Sc3BiSe2 (Immm, no. 71)
functional: PET-OMAD-S (machine-learned potential)
cell volume: 261.5 Å³
number of formula units Z: 2

Rb2Sn2PSb (P3m1, no. 156)
functional: MS2
cell volume: 210.0 Å³
number of formula units Z: 1

Ti2Pb (Cmcm, no. 63)
functional: MACE-MPA-0 (machine-learned potential)
cell volume (Z = 4): 228.5 Å³

corundum-type In2O3 (R-3c)
functional: PBEsol
cell volume (hexagonal axes): 383.7 Å³
number of formula units Z: 6
volume per atom: 12.79 Å³

GdYbAgS3 (C2/m)
functional: r2SCAN
cell volume: 524.4 Å³
number of atoms in the cell: 24

RbBa2Nb3O10 (P4/mmm)
functional: r2SCAN
cell volume: 245.9 Å³
number of atoms in the cell: 16
volume per atom: 15.37 Å³

NiAlP (F-43m, no. 216)
functional: r²SCAN-L
cell volume (12 atoms): 161.7 Å³

CaZnVO4 (Imma)
functional: HSE06
cell volume: 343.5 Å³
number of atoms in the cell: 28
volume per atom: 12.27 Å³